Compound  Functional  Remark  Result
PbBr2 (001) grown on InP (111)B  r²SCAN+rVV10  -  work of separation per unit area 0.44 J m-2; closest atomic contact across the interface 2.59 angstrom; interface dipole Δ -0.57 eV
NbSe2 (0001) grown on TlF3 (010)  r²SCAN+rVV10  this method failed a lab check: work of separation  work of separation per unit area 0.41 J m-2
AlP (110) grown on SrS (100)  r²SCAN+rVV10  -  work of separation per unit area 0.467 J m-2; closest atomic contact across the interface 2.35 angstrom; interface dipole Δ 1.51 eV
Pr2O2S (01-11) grown on Ge (100), coincidence cell 2  r²SCAN+rVV10  -  work of separation per unit area 0.867 J m-2; closest atomic contact across the interface 2.05 angstrom; interface dipole Δ -1.89 eV
Ba3MgNb2O9 (0001) grown on ScAlN2 (100) [wurtzite (11-20)]  r²SCAN+rVV10  -  work of separation per unit area 1.41 J m-2; closest atomic contact across the interface 1.85 angstrom; interface dipole Δ -2.95 eV
Mo5Si3 (101) grown on SbI3 (10-11)  r²SCAN+rVV10  this method failed a lab check: work of separation  work of separation per unit area 1.68 J m-2
Nb2AlC (0001) grown on GaF3 (0001), coincidence cell 2  r²SCAN+rVV10  this method failed a lab check: work of separation  work of separation per unit area 3.00 J m-2
Cu (111) grown on NbP (101), coincidence cell 4  r²SCAN+rVV10  -  work of separation per unit area 2.99 J m-2; closest atomic contact across the interface 2.18 angstrom; work function difference (Cu minus NbP) 0.354 eV
Fm-3m NaI(110) on P-4m2 CdZnTe2(100) [zincblende (110)], fit 2  r²SCAN+rVV10  -  work of separation per unit area 0.539 J m-2; closest atomic contact across the interface 2.97 angstrom; interface dipole Δ -0.642 eV
SiO2 (101) [P4_12_12] grown on cubic HfO2 (111), coincidence cell 2  r²SCAN+rVV10  -  work of separation per unit area 2.36 J m-2; closest atomic contact across the interface 1.60 angstrom; interface dipole Δ 0.552 eV
Pt2Ge (10-10) grown on CuMnAs (100)  r²SCAN+rVV10  -  work of separation per unit area 2.71 J m-2; closest atomic contact across the interface 2.43 angstrom; work function difference (Pt2Ge minus CuMnAs) 0.790 eV
TiAl (101)–rhombohedral oxyfluoride-type YOF (0001) interface  r²SCAN+rVV10  this method failed a lab check: a work of adhesion's change between two substrates  interface separation energy 0.54 J m-2; work of adhesion (limited to the metal's work of cohesion) 0.54 J m-2; equilibrium contact angle 137 °